Simulation summary

- Ti3TaC [C2/m]: r2SCAN abs. cross section per particle volume (small sphere in water, 400–700 nm) 14 μm²/μm³, abs. cross section per particle volume (small sphere in water, 700–1350 nm) 5.2 μm²/μm³
- orthorhombic La5RhSn2 [Pbam]: r2SCAN abs. cross section per particle volume (small sphere in water, 400–700 nm) 17 μm²/μm³, abs. cross section per particle volume (small sphere in water, 700–1350 nm) 6.3 μm²/μm³
- tetragonal Sc4Ru5Ga [P4/mmm]: r2SCAN abs. cross section per particle volume (small sphere in water, 400–700 nm) 16 μm²/μm³, abs. cross section per particle volume (small sphere in water, 700–1350 nm) 8.4 μm²/μm³
- monoclinic Au8InSi2 [C2/m]: r2SCAN abs. cross section per particle volume (small sphere in water, 400–700 nm) 16 μm²/μm³, abs. cross section per particle volume (small sphere in water, 700–1350 nm) 3.4 μm²/μm³
- monoclinic Ag2IrO5 [C2/c]: r2SCAN abs. cross section per particle volume (small sphere in water, 400–700 nm) 43 μm²/μm³, abs. cross section per particle volume (small sphere in water, 700–1350 nm) 6.4 μm²/μm³
- monoclinic La8NiAu2 [C2/m]: r2SCAN abs. cross section per particle volume (small sphere in water, 400–700 nm) 17 μm²/μm³, abs. cross section per particle volume (small sphere in water, 700–1350 nm) 3.8 μm²/μm³
- Mg6Ga5 [C2/m]: r2SCAN abs. cross section per particle volume (small sphere in water, 400–700 nm) 7.2 μm²/μm³, abs. cross section per particle volume (small sphere in water, 700–1350 nm) 2.2 μm²/μm³
- cubic Y7Mg [Fm-3m]: r2SCAN abs. cross section per particle volume (small sphere in water, 400–700 nm) 25 μm²/μm³, abs. cross section per particle volume (small sphere in water, 700–1350 nm) 5.4 μm²/μm³